{"compound": "AgScS2", "space_group": "P3m1", "method": "DFT (LDA)", "unit cell volume (Z = 1) [Å³]": 77.53}
{"compound": "Ga3Cd2LiSc6", "space_group": "Immm", "method": "PET-OMAD-S (machine-learned potential)", "unit cell volume (Z = 2) [Å³]": 462.6}
{"compound": "Bi4Sb2S3", "space_group": "P-3m1", "method": "rVV10", "unit cell volume (9 atoms) [Å³]": 266.9, "volume per atom [Å³]": 29.66}
{"compound": "Y2TeS", "space_group": "R3m", "method": "PET-MAD-S 1.6 (machine-learned potential)", "unit cell volume (hexagonal axes) [Å³]": 300.9, "number of formula units Z": 3}
{"compound": "LaYPtPd", "space_group": "Amm2", "method": "HSEsol", "unit cell volume (Z = 2) [Å³]": 184.9}
{"compound": "CrNb8", "space_group": "I4/mmm", "method": "hybrid DFT (HSE06)", "unit cell volume (Z = 2) [Å³]": 308.3}
{"compound": "SnInNb2Ti2B6", "space_group": "P3m1", "method": "DFT (r2SCAN)", "unit cell volume [Å³]": 141.8, "number of atoms in the cell": 12}
{"compound": "β-tin germanium", "space_group": "I41/amd", "method": "PBE+D3(BJ)", "unit cell volume (4 atoms) [Å³]": 75.72}
{"compound": "Hf3TiO8", "space_group": "I-42m", "method": "PBE+U", "unit cell volume [Å³]": 268.8, "number of formula units Z": 2}
{"compound": "CoGe2", "space_group": "C2/m", "method": "hybrid DFT (HSE06)", "unit cell volume [Å³]": 168.0, "number of atoms in the cell": 12, "volume per atom [Å³]": 14.00}
{"compound": "PtCaSb2", "space_group": "P4/nmm", "method": "SevenNet-0 (machine-learned potential)", "unit cell volume (Z = 2) [Å³]": 199.4}
{"compound": "L12 scandium trialuminide", "space_group": "Pm-3m", "method": "revPBE", "unit cell volume [Å³]": 70.44, "number of formula units Z": 1, "volume per atom [Å³]": 17.61}
{"compound": "B1 tantalum(IV) carbide", "method": "revPBE", "unit cell volume (Z = 4) [Å³]": 90.72}
{"compound": "GaIn4AsSb4", "space_group": "Imm2", "method": "PET-OMat-S (machine-learned potential)", "unit cell volume (20 atoms) [Å³]": 675.5}
{"compound": "Ga2HgSe2", "space_group": "R-3m", "method": "mBEEF", "unit cell volume (hexagonal axes) [Å³]": 452.4, "number of formula units Z": 3}
{"compound": "CoMo2B2", "space_group": "P4/mbm", "method": "DFT (r2SCAN)", "unit cell volume (Z = 2) [Å³]": 103.1}